DFT results

Compound	Space group	Functional	Remark	Result
BaCa2La	P4/mmm, No. 123	r²SCAN	-	cell volume (Z = 1) 187.3 Å³
TaNi2Ga	Fm-3m	PBEsol	-	volume of the unit cell (Z = 4) 205.9 Å³
Fe8S7Cl	P4mm, No. 99	r²SCAN	-	unit-cell volume 311.0 Å³; number of formula units Z 1; volume per atom 19.44 Å³
Au5Sn	R32	r²SCAN	-	unit cell volume (hexagonal axes, 18 atoms) 331.0 Å³
TiSi	Fm-3m, No. 225	PBEsol	-	cell volume V 127.8 Å³; number of atoms in the cell 8; volume per atom 15.98 Å³
Y6TeO12	R-3, No. 148	r²SCAN	-	volume of the conventional unit cell (hexagonal axes) 774.1 Å³; number of formula units Z 3
Cs2CoS2	Ibam, No. 72	PET-OMat-S (machine-learned potential)	-	cell volume (20 atoms) 644.7 Å³
Er4InSb5	R-3m, No. 166	r²SCAN	-	unit-cell volume (hexagonal axes, 30 atoms) 866.1 Å³
tetragonal SnF2	-	r2SCAN+rVV10	-	volume of the conventional unit cell (Z = 4) 208.4 Å³
SrY4Te5	R-3m	r²SCAN	-	unit cell volume (hexagonal axes) 921.7 Å³; number of atoms in the cell 30
AcSb	Fm-3m, No. 225	r²SCAN	-	unit cell volume (8 atoms) 315.2 Å³; volume per atom 39.40 Å³
WRu3	I4/mmm, No. 139	SCAN+rVV10	-	volume of the conventional unit cell (Z = 2) 111.3 Å³
TiSn2S5Se	P3m1, No. 156	rev-vdW-DF2	-	unit cell volume 199.9 Å³; number of atoms in the cell 9
Li3CrF4	P4/mmm, No. 123	r2SCAN+U	-	unit cell volume (32 atoms) 371.8 Å³
KCu2NbSe4	Ama2	PBE	-	unit cell volume 858.9 Å³; number of atoms in the cell 32
Co2RuNi	Cmmm, No. 65	PBE	-	cell volume (Z = 2) 94.11 Å³
ScCoC2	Amm2, No. 38	WC	-	unit cell volume 82.09 Å³; number of formula units Z 2
Hf2GeSiO8	Imm2, No. 44	r²SCAN	-	unit cell volume 252.3 Å³; number of formula units Z 2
YCoZn4	F-43m, No. 216	optPBE-vdW	-	cell volume 380.9 Å³; number of formula units Z 4
Ba2TiNbS6	P-3m1	PBEsol	-	unit-cell volume (Z = 1) 223.8 Å³
K3Fe2Cl9	C2, No. 5	r2SCAN+U+rVV10	-	unit cell volume 689.1 Å³; number of atoms in the cell 28
Sr3P2As4I4	P3m1, No. 156	PET-OMAD-S (machine-learned potential)	doubtful: it relaxed to a cell whose proportions differ from the given one's by over 8%	volume of the unit cell 406.3 Å³; number of atoms in the cell 13
YInN2	P3m1	r²SCAN	-	unit cell volume (Z = 1) 67.24 Å³
Mg3Zn9Ga2	Immm, No. 71	r²SCAN	-	conventional cell volume 456.7 Å³; number of formula units Z 2
LaPtNiAl	R3m	vdW-DF-cx	-	unit cell volume (hexagonal axes) 233.3 Å³; number of atoms in the cell 12
Ni2AgS4	P2/m, No. 10	PBEsol	-	cell volume 231.5 Å³; number of formula units Z 2
WSi4As2P4	P21/m	rev-vdW-DF2	-	unit cell volume (22 atoms) 443.1 Å³; volume per atom 20.14 Å³
KNa2LiO2	I4mm, No. 107	PBEsol+D4	-	conventional cell volume (12 atoms) 192.7 Å³
AuBO3	P21/c	r2SCAN+rVV10	-	unit cell volume 231.6 Å³; number of atoms in the cell 20
LaLuAl2O6	P-3m1, No. 164	SevenNet-0 (machine-learned potential)	-	conventional cell volume 125.2 Å³; number of atoms in the cell 10; volume per atom 12.52 Å³
ZrHf2B6	P6/mmm	r2SCAN+D3(BJ)-ATM	-	unit cell volume (9 atoms) 89.52 Å³
S	C2/c, No. 15	SevenNet-0+D3(BJ) (machine-learned potential)	-	cell volume V 209.6 Å³; number of atoms in the cell 8